First-principles data

At the HSE06 level, half-Heusler CoVGe shows a calculated least direct gap of 2.13 eV.
At the HSE06 + SOC level, electrons in Ba2LaTaO6 in R-3 shows a Seebeck coefficient at 600 K (doping 1e+18 per cm³) of -718 μV/K, a Seebeck coefficient at 600 K (doping 1e+19 per cm³) of -520 μV/K, a Seebeck coefficient at 600 K (doping 1e+20 per cm³) of -327 μV/K and a Seebeck coefficient at 600 K (doping 1e+21 per cm³) of -143 μV/K.
According to r2SCAN, Rh$_5$Ba$_2$As$_4$ in Fmmm has an interband ε2 (0.5 eV) of 68, an interband ε2 (0.75 eV) of 47, an interband ε2 (1 eV) of 24, an interband ε2 (1.25 eV) of 12, an interband ε2 (1.5 eV) of 11 and an interband ε2 (2 eV) of 14.
According to HSE06 + SOC, hole carriers in BiTl$_3$Cl$_6$ in P4$_2$/m has a highest power factor over relaxation time (300 K) of 7.7 ×10¹⁰ W/(m K² s), a highest power factor over relaxation time (600 K) of 17 ×10¹⁰ W/(m K² s) and a highest power factor over relaxation time (900 K) of 21 ×10¹⁰ W/(m K² s).
At the r²SCAN+rVV10 level, a-In$_{0.71}$Al$_{0.22}$Zn$_{0.07}$O$_{1.46}$ (remark: a learned potential made the glass) shows an electronic dielectric constant of 4.12 and a static dielectric constant of 15.3.
According to r2SCAN, Ba3Zn3(TeO6)(PO4)2 in P321 has a static dielectric constant of 11.9.
At the r2SCAN level, Zr$_2$LuN$_3$ in Immm shows a shear modulus of 168 GPa and a Young's modulus of 409 GPa.
At the r2SCAN level, Ir$_2$RhHf in P4/mmm shows a nearest neighbours (Hf–Rh) of 2.78 Å and a nearest neighbours (Ir–Ir) of 2.78 Å.
At the r2SCAN level, a neutral missing N atom (VN) in Hf$_2$MgLi$_2$N$_4$ in Pm (N-rich) shows a formation energy of 4.30 eV.
According to MACE-MPA-0 (machine-learned potential), Co$_2$Y$_2$Mg$_3$ in C2/m has a volume of 21.0 Å³ per atom.
At the r²SCAN0 level, ZnSiO3 in Ibam shows a calculated widest gap near the Fermi level of 6.432 eV and a calculated gap between filled and empty levels of 6.432 eV.
According to r2SCAN, a (01$\bar{1}$5)-oriented Ni$_3$Zn$_2$SbO$_8$ surface in R$\bar{3}$m has a surface energy of 1.50 J/m².
At the r²SCAN+rVV10 level, In$_2$Se$_3$ in Imm2 (spin-unpolarized) shows a calculated least direct gap of 0.69 eV. Experimentally, In2Se3 (phase not stated) has a smallest direct gap of 1.42 eV (direct).
At the r²SCAN+rVV10 with HSE06 band edges level, SiO$_2$(001) [I$\bar{4}$2d]/tetragonal SnO$_2$(100) shows a valence offset (film less substrate) of -0.475 eV and a conduction offset (film less substrate) of 4.50 eV.
At the HSE06 + SOC level, hole carriers in ScF$_3$ in P6/mmm shows a Seebeck coefficient at 300 K (doping 1e+18 per cm³) of 775 μV/K, a Seebeck coefficient at 300 K (doping 1e+19 per cm³) of 577 μV/K, a Seebeck coefficient at 300 K (doping 1e+20 per cm³) of 379 μV/K and a Seebeck coefficient at 300 K (doping 1e+21 per cm³) of 184 μV/K.
At the r2SCAN level, CuCa$_2$O$_2$I in R$\bar{3}$m shows an electron mass (in the ab plane) of 0.90 m_e and an electron mass (along c) of 2.6 m_e.